Simulation summary

V6RhIr in Pm-3 was studied in r2SCAN, where its incompressibility equals 245 GPa.